Calculated properties

* L12 MnNi$_3$ (Pm$\bar{3}$m, cubic), As-on-Ni substitution ($\mathrm{As_{Ni}}$), 1 out of 24: r2SCAN D(E) averaged from about 0.4 eV below to about 0.4 eV above E$_F$ 0.574 states/eV per atom, near-E$_F$ spin polarization -28.78 %, largest local magnetic moment (spin contribution) 3.655 Bohr magnetons
* NiPt2Au9 (C2/m), +3% biaxial strain in the (001) plane: r²SCAN+SOC D(E) averaged from about 0.4 eV below to about 0.4 eV above E$_F$ 0.545 states/eV per atom
* Sc4BiAsSe2 (P2/m): mBEEF D(E) averaged from about 0.4 eV below to about 0.4 eV above E$_F$ 0.444 states/eV per atom
* Pd3Ni13 (P-6m2), at 10 GPa: PBEsol D(E) averaged from about 0.4 eV below to about 0.4 eV above E$_F$ 1.531 states/eV per atom, near-E$_F$ spin polarization -61.07 %, largest local magnetic moment (spin contribution) 0.702 Bohr magnetons
* Ti$_2$Sn (P6$_3$/mmc, hexagonal), Lu-on-Ti substitution ($\mathrm{Lu_{Ti}}$) (11-fold site), Lu doping level: 25%: PBEsol D(E) averaged from about 0.4 eV below to about 0.4 eV above E$_F$ 0.985 states/eV per atom
* NbWC2 (Pmm2), +2% uniaxial strain along [100]: BEEF-vdW D(E) averaged from about 0.4 eV below to about 0.4 eV above E$_F$ 0.540 states/eV per atom
* B1 ScS, Mg-on-Sc substitution ($\mathrm{Mg_{Sc}}$), 1 out of 16: LDA D(E) averaged from about 0.4 eV below to about 0.4 eV above E$_F$ 0.496 states/eV per atom
* Sc$_5$Te$_8$ (C2/m, monoclinic): HSE06 D(E) averaged from about 0.4 eV below to about 0.4 eV above E$_F$ 0.247 states/eV per atom